- ZrW2MoSi4 (space group C2/m, No. 12): LDA (remark: doubtful: it includes the strain energy of another functional's geometry) formation energy -0.1 eV per atom